First-principles data

Compound  Space group  Case  Theory  Remark  Result
CoCuAu8  Cmmm  -  EAM (force field)  not the ground state  lowest zone-center optical phonon frequency (negative if imaginary) 53.14 1/cm
Y4PtPSe2  P2/m  -  r2SCAN  -  electron occupation of the 4p subshell per selenium atom 4.7; E_F-referenced center of mass of the occupied Se 4p partial DOS -4.43 eV
α-strontium cyanamide  -  at 300 K  r2SCAN  -  median phonon group velocity (heat-carrying modes) 2.3 km s⁻¹
Sc12C5N  C2/m  -  r2SCAN  -  unscreened plasma frequency 1.73 eV; v_F,rms 2.23 ×10⁵ m/s; ρλ 38.3 ×10⁻¹⁶ Ω m²; smallest intraband plasma frequency 0.69 eV; plasma frequency along the direction where it is highest 2.06 eV; product of resistivity and electron mean free path along the most favourable axis 27.0 ×10⁻¹⁶ Ω m²
Ag2CrO2  P-3m1  -  r²SCAN+U  -  μ_0M 0.50 T; spin polarization at the Fermi level 81 %
ScPt(110)/trigonal Si3N4(10-10) junction  -  -  r²SCAN+rVV10  this method failed a lab check: work of separation  work per unit area to separate the interface into two free surfaces 3.10 J m⁻²
CoF2(100)/SrTiO3(110) junction  -  -  r²SCAN+rVV10  -  work per unit area to separate the interface into two free surfaces 1.88 J m⁻²; shortest interfacial contact distance 1.94 angstrom; interfacial dipole energy 1.17 eV
Cu2ZnSnS4 (CZTS)  I-42m  -  GW (G0W0@r²SCAN)  -  Z(VBM) 0.65; QP renormalization factor Z_CBM 0.71
Mo3AlC2 MAX phase  -  -  LDA (VWN)  -  theoretical band-gap energy 0.00 eV
USn2F8  C2/m  -  r²SCAN+rVV10  -  mean Bader basin volume V_Bader of U 15.9 Å³; mean Bader basin volume V_Bader of Sn 18.9 Å³; mean Bader basin volume V_Bader of F 13.0 Å³
ZrV2O6  Cm  -  r²SCAN+U  -  highest magnetic moment on any atom 0.76 Bohr magnetons; μ_0M 0.00 T; magnetic energy difference ΔE = E_other − E_FM (lowest-energy other order) -5 meV per magnetic atom
MgPbSnSe3  P3m1  -  MACE-MPA-0 (machine-learned potential)  -  formation energy from the elements -0.71 eV atom⁻¹
LaRh2SnGe  P4/nmm  -  r2SCAN  metallic, and in good metals electrons carry most of the heat  ratio of bulk modulus to shear modulus 2.93; longitudinal wave velocity 4.64 km s⁻¹; transverse acoustic velocity 2.25 km s⁻¹; average acoustic velocity 2.52 km s⁻¹; Debye temperature (Θ_D) 277 K; amorphous limit of the lattice thermal conductivity 0.69 W/(m·K)
Sc4Mo2Si3C3  C2/c  -  r2SCAN  -  Sc-3d N(E_F) per eV per Sc atom 0.29; Mo-4d N(E_F) per eV per Mo atom 0.49; Si-3p N(E_F) per eV per Si atom 0.17; C-2p N(E_F) per eV per C atom 0.068
Y4Rh7Sb6  Im-3m  -  r2SCAN  -  electron occupation of the 4d subshell per yttrium atom 2.2; E_F-referenced center of mass of the occupied Y 4d partial DOS -3.18 eV; electron occupation of the 4d subshell per rhodium atom 8.4; E_F-referenced center of mass of the occupied Rh 4d partial DOS -2.83 eV; electron occupation of the 5s subshell per antimony atom 1.5; E_F-referenced center of mass of the occupied Sb 5s partial DOS -10.56 eV
NiMn2(PO4)3  C2  -  r²SCAN+U  -  average Bader charge of Ni 1.46 e; average Bader charge of Mn 2.07 e; average Bader charge of P 3.90 e; average Bader charge of O -1.44 e